When Ag2SnTeS2 (space group Cmc21) is calculated with HSE06 with spin–orbit coupling, the intrinsic σ/τ at 600 K is 0.00013 ×10¹⁸ per Ω m s and the intrinsic σ/τ at 900 K is 0.0076 ×10¹⁸ per Ω m s.
We ran HSE06 with spin–orbit coupling on La2PdS3 (space group C2/c, no. 15) and found that its undoped electrical conductivity over relaxation time along the best-conducting direction at 900 K is 0.00045 ×10¹⁸ per Ω m s, its electrical conductivity divided by relaxation time (undoped, second-best conducting axis, 900 K) is 0.00015 ×10¹⁸ per Ω m s and its σ3/τ (undoped, 900 K) is 9.8e-05 ×10¹⁸ per Ω m s.
We ran r2SCAN with spin–orbit coupling on K2Mg5Sn3 (space group I4/mmm, no. 139) (remark: The undoped crystal's own electrons and holes change the coefficient by 10 μV/K or more up to 10²¹ per cm³ at 300 K, up to 10²¹ at 600 K and up to 10²¹ at 900 K, and the second set's often at heavier doping and lower temperature too. Those values, of which some even have their sign reversed, hang on the overlap, and on giving electrons and holes the same relaxation time. r2SCAN can close a real gap. HSE06 gives these bands no gap) and found that its intrinsic σ/τ at 300 K is 25 ×10¹⁸ per Ω m s, its intrinsic σ/τ at 600 K is 34 ×10¹⁸ per Ω m s and its intrinsic σ/τ at 900 K is 44 ×10¹⁸ per Ω m s.
When PbSnTe2 (space group R-3m, no. 166) is calculated with r2SCAN with spin–orbit coupling (remark: The undoped crystal's own electrons and holes change the coefficient by 10 μV/K or more up to 10¹⁸ per cm³ at 300 K, up to 10¹⁹ at 600 K and up to 10²⁰ at 900 K, and the second set's often at heavier doping and lower temperature too. Those values hang on the gap, and on giving electrons and holes the same relaxation time. r2SCAN usually makes a gap too narrow. HSE06 gives these bands a gap of 0.06 eV), the ratio of a-axis electrical conductivity to relaxation time at 300 K without doping is 0.56 ×10¹⁸ per Ω m s, the ratio of a-axis electrical conductivity to relaxation time at 600 K without doping is 2.6 ×10¹⁸ per Ω m s, the ratio of a-axis electrical conductivity to relaxation time at 900 K without doping is 7.0 ×10¹⁸ per Ω m s, the σc/τ (undoped, 300 K) is 0.54 ×10¹⁸ per Ω m s, the σc/τ (undoped, 600 K) is 2.6 ×10¹⁸ per Ω m s and the σc/τ (undoped, 900 K) is 7.2 ×10¹⁸ per Ω m s.
When Cd4ZnSe5 (space group R3m, no. 160) is calculated with r2SCAN with spin–orbit coupling (remark: The undoped crystal's own electrons and holes change the coefficient by 10 μV/K or more up to 10¹⁸ per cm³ at 900 K, and the second set's often at heavier doping and lower temperature too. Those values hang on the gap, and on giving electrons and holes the same relaxation time. r2SCAN usually makes a gap too narrow. HSE06 gives these bands a gap of 1.45 eV), the intrinsic σ/τ at 600 K is 0.00023 ×10¹⁸ per Ω m s and the intrinsic σ/τ at 900 K is 0.011 ×10¹⁸ per Ω m s.
When W3MoTe2Se6 (space group P-6m2, no. 187) is calculated with r2SCAN with spin–orbit coupling (remark: The undoped crystal's own electrons and holes change the coefficient by 10 μV/K or more up to 10¹⁸ per cm³ at 600 K and up to 10¹⁹ at 900 K, and the second set's often at heavier doping and lower temperature too. Those values, of which some even have their sign reversed, hang on the gap, and on giving electrons and holes the same relaxation time. r2SCAN usually makes a gap too narrow. HSE06 gives these bands a gap of 1.08 eV), the intrinsic σ/τ at 600 K is 0.0061 ×10¹⁸ per Ω m s and the intrinsic σ/τ at 900 K is 0.14 ×10¹⁸ per Ω m s.
When Cu3PSe4 (space group Pmn2_1, no. 31) is calculated with r2SCAN with spin–orbit coupling (remark: The undoped crystal's own electrons and holes change the coefficient by 10 μV/K or more up to 10¹⁹ per cm³ at 600 K and up to 10²⁰ at 900 K, and the second set's often at heavier doping and lower temperature too. Those values, of which some even have their sign reversed, hang on the gap, and on giving electrons and holes the same relaxation time. r2SCAN usually makes a gap too narrow. HSE06 gives these bands a gap of 1.02 eV), the intrinsic σ/τ at 300 K is 0.0023 ×10¹⁸ per Ω m s, the intrinsic σ/τ at 600 K is 0.13 ×10¹⁸ per Ω m s and the intrinsic σ/τ at 900 K is 0.80 ×10¹⁸ per Ω m s.
When Sr2MgSbAs (space group Cmc21) is calculated with HSE06 with spin–orbit coupling, the intrinsic σ/τ at 900 K is 0.0015 ×10¹⁸ per Ω m s.
We ran r2SCAN with spin–orbit coupling on SiTe2 (space group I-42d, no. 122) (remark: The undoped crystal's own electrons and holes change the coefficient by 10 μV/K or more up to 10¹⁸ per cm³ at 900 K, and the second set's often at heavier doping and lower temperature too. Those values hang on the gap, and on giving electrons and holes the same relaxation time. r2SCAN usually makes a gap too narrow. HSE06 gives these bands a gap of 1.35 eV) and found that its ratio of a-axis electrical conductivity to relaxation time at 600 K without doping is 0.00017 ×10¹⁸ per Ω m s, its ratio of a-axis electrical conductivity to relaxation time at 900 K without doping is 0.0095 ×10¹⁸ per Ω m s, its σc/τ (undoped, 600 K) is 0.00023 ×10¹⁸ per Ω m s and its σc/τ (undoped, 900 K) is 0.011 ×10¹⁸ per Ω m s.
We ran HSE06 with spin–orbit coupling on Bi4GeS7 (space group Cm, no. 8) and found that its intrinsic σ/τ at 300 K is 4.8e-05 ×10¹⁸ per Ω m s, its intrinsic σ/τ at 600 K is 0.030 ×10¹⁸ per Ω m s and its intrinsic σ/τ at 900 K is 0.31 ×10¹⁸ per Ω m s.
We ran HSE06 with spin–orbit coupling on rock salt LaP (space group Fm-3m, no. 225) and found that its intrinsic σ/τ at 300 K is 0.54 ×10¹⁸ per Ω m s, its intrinsic σ/τ at 600 K is 2.9 ×10¹⁸ per Ω m s and its intrinsic σ/τ at 900 K is 6.8 ×10¹⁸ per Ω m s.
We ran HSE06 with spin–orbit coupling on SrTeS2 (space group C2/c) and found that its intrinsic σ/τ at 900 K is 0.0026 ×10¹⁸ per Ω m s.
When As5Te7I (space group Cm, no. 8) is calculated with r2SCAN with spin–orbit coupling (remark: The undoped crystal's own electrons and holes change the coefficient by 10 μV/K or more up to 10¹⁹ per cm³ at 600 K and up to 10²⁰ at 900 K, and the second set's often at heavier doping and lower temperature too. Those values, of which some even have their sign reversed, hang on the gap, and on giving electrons and holes the same relaxation time. r2SCAN usually makes a gap too narrow. HSE06 gives these bands a gap of 0.57 eV), the σ3/τ (undoped, 300 K) is 0.0010 ×10¹⁸ per Ω m s, the σ3/τ (undoped, 600 K) is 0.090 ×10¹⁸ per Ω m s and the σ3/τ (undoped, 900 K) is 0.49 ×10¹⁸ per Ω m s.
We ran HSE06 with spin–orbit coupling on BaYCuTe2S (space group Cmcm) and found that its ratio of a-axis electrical conductivity to relaxation time at 600 K without doping is 0.00018 ×10¹⁸ per Ω m s, its ratio of a-axis electrical conductivity to relaxation time at 900 K without doping is 0.011 ×10¹⁸ per Ω m s, its intrinsic σ/τ along b at 600 K is 9e-05 ×10¹⁸ per Ω m s, its intrinsic σ/τ along b at 900 K is 0.0056 ×10¹⁸ per Ω m s, its σc/τ (undoped, 600 K) is 5e-05 ×10¹⁸ per Ω m s and its σc/τ (undoped, 900 K) is 0.0029 ×10¹⁸ per Ω m s.
When Al2Te5 (space group C2/m, no. 12) is calculated with HSE06 with spin–orbit coupling, the undoped electrical conductivity over relaxation time along the best-conducting direction at 900 K is 0.0034 ×10¹⁸ per Ω m s, the electrical conductivity divided by relaxation time (undoped, second-best conducting axis, 900 K) is 0.0013 ×10¹⁸ per Ω m s and the σ3/τ (undoped, 900 K) is 0.00057 ×10¹⁸ per Ω m s.
We ran r2SCAN with spin–orbit coupling on In2Te3 (space group I4_1md, no. 109) and found that its ratio of a-axis electrical conductivity to relaxation time at 900 K without doping is 0.0024 ×10¹⁸ per Ω m s and its σc/τ (undoped, 900 K) is 0.0015 ×10¹⁸ per Ω m s.
When SnS (space group Cmcm, no. 63) is calculated with HSE06 with spin–orbit coupling, the intrinsic σ/τ at 900 K is 0.0034 ×10¹⁸ per Ω m s.
We ran HSE06 with spin–orbit coupling on SiTe (space group Cmc21) and found that its intrinsic σ/τ at 600 K is 0.0015 ×10¹⁸ per Ω m s and its intrinsic σ/τ at 900 K is 0.052 ×10¹⁸ per Ω m s.
We ran HSE06 with spin–orbit coupling on Ca2LaAgSe4 (space group P2/m, no. 10) and found that its undoped electrical conductivity over relaxation time along the best-conducting direction at 900 K is 0.00035 ×10¹⁸ per Ω m s, its electrical conductivity divided by relaxation time (undoped, second-best conducting axis, 900 K) is 0.00035 ×10¹⁸ per Ω m s and its σ3/τ (undoped, 900 K) is 1.7e-05 ×10¹⁸ per Ω m s.
When Ca2PdF6 (space group Cmce, no. 64) is calculated with r2SCAN with spin–orbit coupling (remark: The undoped crystal's own electrons and holes change the coefficient by 10 μV/K or more up to 10¹⁸ per cm³ at 900 K, and the second set's often at heavier doping and lower temperature too. Those values hang on the gap, and on giving electrons and holes the same relaxation time. r2SCAN usually makes a gap too narrow. HSE06 gives these bands a gap of 3.76 eV; The holes are so heavy that they may hop rather than move in bands, which the calculation assumes), the intrinsic σ/τ along b at 900 K is 1.7e-05 ×10¹⁸ per Ω m s and the σc/τ (undoped, 900 K) is 2.4e-05 ×10¹⁸ per Ω m s.
When AgAuTe (space group C2/m) is calculated with r2SCAN with spin–orbit coupling (remark: The undoped crystal's own electrons and holes change the coefficient by 10 μV/K or more up to 10²¹ per cm³ at 300 K, up to 10²¹ at 600 K and up to 10²¹ at 900 K, and the second set's often at heavier doping and lower temperature too. Those values hang on the overlap, and on giving electrons and holes the same relaxation time. r2SCAN can close a real gap. HSE06 gives these bands no gap), the undoped electrical conductivity over relaxation time along the best-conducting direction at 300 K is 100 ×10¹⁸ per Ω m s, the undoped electrical conductivity over relaxation time along the best-conducting direction at 600 K is 100 ×10¹⁸ per Ω m s, the undoped electrical conductivity over relaxation time along the best-conducting direction at 900 K is 110 ×10¹⁸ per Ω m s, the electrical conductivity divided by relaxation time (undoped, second-best conducting axis, 300 K) is 77 ×10¹⁸ per Ω m s, the electrical conductivity divided by relaxation time (undoped, second-best conducting axis, 600 K) is 78 ×10¹⁸ per Ω m s and the electrical conductivity divided by relaxation time (undoped, second-best conducting axis, 900 K) is 79 ×10¹⁸ per Ω m s.
When spinel ZnSc2Se4 is calculated with HSE06 with spin–orbit coupling, the intrinsic σ/τ at 600 K is 0.00087 ×10¹⁸ per Ω m s and the intrinsic σ/τ at 900 K is 0.025 ×10¹⁸ per Ω m s.
When MgCd2ZnO4 (space group Imma, no. 74) is calculated with r2SCAN with spin–orbit coupling (remark: The undoped crystal's own electrons and holes change the coefficient by 10 μV/K or more up to 10¹⁸ per cm³ at 900 K, and the second set's often at heavier doping and lower temperature too. Those values hang on the gap, and on giving electrons and holes the same relaxation time. r2SCAN usually makes a gap too narrow. HSE06 gives these bands a gap of 1.92 eV), the ratio of a-axis electrical conductivity to relaxation time at 600 K without doping is 0.00068 ×10¹⁸ per Ω m s, the ratio of a-axis electrical conductivity to relaxation time at 900 K without doping is 0.031 ×10¹⁸ per Ω m s, the intrinsic σ/τ along b at 600 K is 0.00067 ×10¹⁸ per Ω m s, the intrinsic σ/τ along b at 900 K is 0.031 ×10¹⁸ per Ω m s, the σc/τ (undoped, 600 K) is 0.00072 ×10¹⁸ per Ω m s and the σc/τ (undoped, 900 K) is 0.032 ×10¹⁸ per Ω m s.
When RhSeF (space group P3m1, no. 156) is calculated with HSE06 with spin–orbit coupling, the ratio of a-axis electrical conductivity to relaxation time at 900 K without doping is 0.00015 ×10¹⁸ per Ω m s and the σc/τ (undoped, 900 K) is 0.00019 ×10¹⁸ per Ω m s.
When BeGeAs2 (space group I-42d, no. 122) is calculated with HSE06 with spin–orbit coupling, the intrinsic σ/τ at 600 K is 4.2e-05 ×10¹⁸ per Ω m s and the intrinsic σ/τ at 900 K is 0.0041 ×10¹⁸ per Ω m s.
When SnSiP3 (space group Pnma) is calculated with r2SCAN with spin–orbit coupling (remark: The undoped crystal's own electrons and holes change the coefficient by 10 μV/K or more up to 10²¹ per cm³ at 300 K, up to 10²¹ at 600 K and up to 10²¹ at 900 K, and the second set's often at heavier doping and lower temperature too. Those values, of which some even have their sign reversed, hang on the overlap, and on giving electrons and holes the same relaxation time. r2SCAN can close a real gap. HSE06 gives these bands no gap), the intrinsic σ/τ at 300 K is 190 ×10¹⁸ per Ω m s, the intrinsic σ/τ at 600 K is 190 ×10¹⁸ per Ω m s and the intrinsic σ/τ at 900 K is 190 ×10¹⁸ per Ω m s.
We ran r2SCAN with spin–orbit coupling on Ba3ScTe5 (space group P6_3/mcm, no. 193) (remark: The undoped crystal's own electrons and holes change the coefficient by 10 μV/K or more up to 10²⁰ per cm³ at 300 K, up to 10²¹ at 600 K and up to 10²¹ at 900 K, and the second set's often at heavier doping and lower temperature too. Those values, of which some even have their sign reversed, hang on the overlap, and on giving electrons and holes the same relaxation time. r2SCAN can close a real gap. HSE06 gives these bands no gap) and found that its intrinsic σ/τ at 300 K is 140 ×10¹⁸ per Ω m s, its intrinsic σ/τ at 600 K is 140 ×10¹⁸ per Ω m s and its intrinsic σ/τ at 900 K is 140 ×10¹⁸ per Ω m s.
When Ba5Sb4 (space group Cmce) is calculated with HSE06 with spin–orbit coupling, the ratio of a-axis electrical conductivity to relaxation time at 600 K without doping is 0.0016 ×10¹⁸ per Ω m s, the ratio of a-axis electrical conductivity to relaxation time at 900 K without doping is 0.019 ×10¹⁸ per Ω m s, the intrinsic σ/τ along b at 600 K is 0.016 ×10¹⁸ per Ω m s, the intrinsic σ/τ along b at 900 K is 0.22 ×10¹⁸ per Ω m s, the σc/τ (undoped, 600 K) is 0.023 ×10¹⁸ per Ω m s and the σc/τ (undoped, 900 K) is 0.33 ×10¹⁸ per Ω m s.
When BaAg2SiSe4 (space group I222, no. 23) is calculated with r2SCAN with spin–orbit coupling (remark: The undoped crystal's own electrons and holes change the coefficient by 10 μV/K or more up to 10¹⁸ per cm³ at 900 K, and the second set's often at heavier doping and lower temperature too. Those values hang on the gap, and on giving electrons and holes the same relaxation time. r2SCAN usually makes a gap too narrow. HSE06 gives these bands a gap of 1.23 eV), the ratio of a-axis electrical conductivity to relaxation time at 600 K without doping is 0.0020 ×10¹⁸ per Ω m s, the ratio of a-axis electrical conductivity to relaxation time at 900 K without doping is 0.042 ×10¹⁸ per Ω m s, the intrinsic σ/τ along b at 600 K is 0.0015 ×10¹⁸ per Ω m s, the intrinsic σ/τ along b at 900 K is 0.032 ×10¹⁸ per Ω m s, the σc/τ (undoped, 600 K) is 0.00093 ×10¹⁸ per Ω m s and the σc/τ (undoped, 900 K) is 0.020 ×10¹⁸ per Ω m s.
We ran r2SCAN with spin–orbit coupling on Ag2BeSnS4 (space group I-4) and found that its ratio of a-axis electrical conductivity to relaxation time at 900 K without doping is 0.0018 ×10¹⁸ per Ω m s and its σc/τ (undoped, 900 K) is 0.0018 ×10¹⁸ per Ω m s.
When CdSb2 (space group I4_122, no. 98) is calculated with HSE06 with spin–orbit coupling, the intrinsic σ/τ at 300 K is 0.0011 ×10¹⁸ per Ω m s, the intrinsic σ/τ at 600 K is 0.13 ×10¹⁸ per Ω m s and the intrinsic σ/τ at 900 K is 0.91 ×10¹⁸ per Ω m s.
When black P (space group Cmce, no. 64) is calculated with HSE06 with spin–orbit coupling, the σc/τ (undoped, 300 K) is 0.00069 ×10¹⁸ per Ω m s, the σc/τ (undoped, 600 K) is 0.098 ×10¹⁸ per Ω m s and the σc/τ (undoped, 900 K) is 0.70 ×10¹⁸ per Ω m s.